Simulation summary

Compound, Space group, Functional, Remark, Result
KTl2MoF6, Fm-3m, r2SCAN, -, volume of the unit cell (Z = 4) 738.4 Å³
antifluorite Ca2Sn, -, PET-OMAD-S (machine-learned potential), -, unit cell volume (12 atoms) 415.9 Å³
ScNbO4, P-4m2, PBE, -, cell volume (6 atoms) 65.06 Å³; volume per atom 10.84 Å³
SrNiS2O, Cmcm, HISS+SOC, doubtful: it relaxed to a cell whose proportions differ from the given one's by over 8%, volume of the unit cell 355.2 Å³; number of atoms in the cell 20; volume per atom 17.76 Å³
ordered GaAs0.25P0.75, I-42m, PBEsol, -, unit-cell volume 331.3 Å³; number of atoms in the cell 16
ordered Hg0.5Zn0.5Se, R3m, optB88-vdW, -, "cell volume V (hexagonal axes, 12 atoms) 327.8 Å³"
Pb3ZnSe4, R-3m, PBE, -, "unit cell volume (hexagonal axes, 24 atoms) 651.6 Å³; volume per atom 27.15 Å³"
CoCuInSb, Pmn21, PBE, -, unit-cell volume 145.0 Å³; number of atoms in the cell 8; volume per atom 18.12 Å³
Sc3Os2Au, P4/mmm, HSEsol, -, unit-cell volume 101.0 Å³; number of atoms in the cell 6
GeSb2SeTe3, Imm2, PET-OMat-S (machine-learned potential), -, unit cell volume (Z = 2) 455.3 Å³
Y10Sn4C3, I4/mmm, r2SCAN, -, cell volume V 833.0 Å³; number of atoms in the cell 34
Al3N2Sb, P3m1, rev-vdW-DF2, -, unit-cell volume 94.85 Å³; number of atoms in the cell 6